Simulation summary

## Ca1 Cu1 Pt1 Y1 (space group F-43m, cubic)
DFT (r2SCAN) results
shortest Ca–Cu bond length: 3.00 Å
shortest Ca–Pt bond length: 3.00 Å
shortest Y–Pt bond length: 3.00 Å

## Ca3 S2 Se1 (space group P-3m1, trigonal)
DFT (r2SCAN) results
shortest Ca–S bond length: 2.86 Å
shortest Ca–Se bond length: 2.93 Å

## C28H46Mn (space group P-1, triclinic)
r2SCAN+rVV10 results
shortest C–H bond length: 1.08 Å
C–C nearest-neighbor distance: 1.42 Å
shortest Mn–C bond length: 2.08 Å

## Cs3Na2NpCl9 (space group P-3m1)
r2SCAN+U results
shortest Np–Cl bond length: 2.61 Å
shortest Na–Cl bond length: 2.63 Å
shortest Cs–Cl bond length: 3.46 Å

## SrNiSi2 (space group R-3m)
DFT (r2SCAN) results
shortest Ni–Si bond length: 2.35 Å
shortest Sr–Si bond length: 3.17 Å

## Fe1 Rh5 Sc2 (space group Pbam, orthorhombic)
DFT (r2SCAN) results
shortest Fe–Rh bond length: 2.54 Å
shortest Sc–Rh bond length: 2.69 Å

## SmMn4Co8 (space group I4/mmm)
DFT (r2SCAN) results
Co–Co nearest-neighbor distance: 2.27 Å
shortest Mn–Co bond length: 2.43 Å
shortest Sm–Co bond length: 3.00 Å

## Rh1 Se1 (space group Cmcm, orthorhombic)
r2SCAN+rVV10 results
shortest Rh–Se bond length: 2.43 Å